When C₁₆H₁₆N₂OS [No. 2] is calculated with r2SCAN+rVV10, the average Bader volume per C atom is 10.2 Å³, the average Bader volume per H atom is 6.2 Å³, the average Bader volume per O atom is 16.5 Å³, the average Bader volume per N atom is 13.0 Å³ and the average Bader volume per S atom is 30.4 Å³.
We ran DFT-r2SCAN on LaIr₂Si [No. 141] and found that its average Bader volume per La atom is 19.6 Å³, its average Bader volume per Ir atom is 23.0 Å³ and its average Bader volume per Si atom is 10.2 Å³.